Computed values

- Pd6CuAl2 (space group P42/mnm): r2SCAN ε_2^inter(0.5 eV) 53, ε_2^inter(0.75 eV) 42, ε_2^inter(1 eV) 29, ε_2^inter(1.25 eV) 25, ε_2^inter(1.5 eV) 21, ε_2^inter(2 eV) 17
- tetragonal LiCuAu₂ (space group #123): r2SCAN ε_2^inter(0.5 eV) 104, ε_2^inter(0.75 eV) 72, ε_2^inter(1 eV) 22, ε_2^inter(1.25 eV) 9.7, ε_2^inter(1.5 eV) 5.4, ε_2^inter(2 eV) 5.2
- tetragonal Zr₆RuPt (space group #139): r2SCAN ε_2^inter(3 eV) 15, ε_2^inter(5 eV) 9.9
- monoclinic Mg₃Zn₄Al₂ (space group #12): r2SCAN ε_2^inter(3 eV) 11, ε_2^inter(5 eV) 1.9
- rhombohedral CaAg₂Au₄Ga (space group #166): r2SCAN ε_2^inter(0.5 eV) 59, ε_2^inter(0.75 eV) 70, ε_2^inter(1 eV) 45, ε_2^inter(1.25 eV) 35, ε_2^inter(1.5 eV) 30, ε_2^inter(2 eV) 18
- D023 TiAl₃ (space group #139): r2SCAN ε_2^inter(3 eV) 18, ε_2^inter(5 eV) 17
- orthorhombic DyNiGe (space group #62): r2SCAN ε_2^inter(3 eV) 12, ε_2^inter(5 eV) 9.2
- trigonal TiVCP (space group #164): r2SCAN ε_2^inter(0.5 eV) 62, ε_2^inter(0.75 eV) 53, ε_2^inter(1 eV) 42, ε_2^inter(1.25 eV) 35, ε_2^inter(1.5 eV) 29, ε_2^inter(2 eV) 19
- SrRh4Sb2 (space group P42/mnm): r2SCAN ε_2^inter(3 eV) 11, ε_2^inter(5 eV) 5.3
- tetragonal Fe₂CrAl (space group #99): r2SCAN ε_2^inter(3 eV) 16, ε_2^inter(5 eV) 8.7
- monoclinic Ba₃Mg₄In₂ (space group #12): r2SCAN ε_2^inter(3 eV) 9.6, ε_2^inter(5 eV) 2.5
- LiBa2Cu3Sb4 (space group P-4m2): r2SCAN ε_2^inter(0.5 eV) 27, ε_2^inter(0.75 eV) 17, ε_2^inter(1 eV) 9.1, ε_2^inter(1.25 eV) 5.3, ε_2^inter(1.5 eV) 4.9, ε_2^inter(2 eV) 6.1